Computed values

Calculations on BNiO4Sc (space group Pmc21, orthorhombic) with r2SCAN+U yield a B/G ratio of 2.41, a speed of sound (longitudinal) of 7.79 km/s, a transverse wave speed c_T of 4.03 km/s, a mean sound speed of 4.51 km/s, a Debye temp. of 620 K and an amorphous limit of the lattice thermal conductivity of 1.9 W m⁻¹ K⁻¹.
Calculations on barium nitride hydride (Ba2NH) (space group R-3m, rhombohedral) with DFT (r2SCAN) yield a B/G ratio of 1.71, a speed of sound (longitudinal) of 3.54 km/s, a transverse wave speed c_T of 2.03 km/s, a mean sound speed of 2.26 km/s, a Debye temp. of 233 K and an amorphous limit of the lattice thermal conductivity of 0.51 W m⁻¹ K⁻¹.
With DFT (r2SCAN), we obtain for LaAg(SO4)2 (space group P-3m1) a B/G ratio of 5.84, a speed of sound (longitudinal) of 4.39 km/s, a transverse wave speed c_T of 1.64 km/s, a mean sound speed of 1.86 km/s, a Debye temp. of 224 K and an amorphous limit of the lattice thermal conductivity of 0.70 W m⁻¹ K⁻¹.
Calculations on Sr2Pd3Zn4Ga (space group P-4m2) with DFT (r2SCAN) (remark: metallic, and in good metals electrons carry most of the heat) yield a B/G ratio of 4.07, a speed of sound (longitudinal) of 3.79 km/s, a transverse wave speed c_T of 1.63 km/s, a mean sound speed of 1.84 km/s, a Debye temp. of 202 K and an amorphous limit of the lattice thermal conductivity of 0.53 W m⁻¹ K⁻¹.
With DFT (r2SCAN), we obtain for BiPd2Sc5 (space group I4/mcm, tetragonal) (remark: metallic, and in good metals electrons carry most of the heat) a B/G ratio of 3.67, a speed of sound (longitudinal) of 4.21 km/s, a transverse wave speed c_T of 1.88 km/s, a mean sound speed of 2.12 km/s, a Debye temp. of 227 K and an amorphous limit of the lattice thermal conductivity of 0.57 W m⁻¹ K⁻¹.
Calculations on AgSnP2Se6 (space group C2) with r2SCAN+rVV10 (remark: metallic, and in good metals electrons carry most of the heat) yield a B/G ratio of 2.10, a speed of sound (longitudinal) of 2.97 km/s, a transverse wave speed c_T of 1.60 km/s, a mean sound speed of 1.79 km/s, a Debye temp. of 182 K and an amorphous limit of the lattice thermal conductivity of 0.40 W m⁻¹ K⁻¹.
With r2SCAN+U, we obtain for infinite-layer LaNiO2 a B/G ratio of 2.16, a speed of sound (longitudinal) of 5.91 km/s, a transverse wave speed c_T of 3.16 km/s, a mean sound speed of 3.53 km/s, a Debye temp. of 445 K and an amorphous limit of the lattice thermal conductivity of 1.2 W m⁻¹ K⁻¹.
With r2SCAN+rVV10, we obtain for Ba4P3 (space group Pbam, orthorhombic) a B/G ratio of 1.96, a speed of sound (longitudinal) of 3.58 km/s, a transverse wave speed c_T of 1.97 km/s, a mean sound speed of 2.19 km/s, a Debye temp. of 203 K and an amorphous limit of the lattice thermal conductivity of 0.40 W m⁻¹ K⁻¹.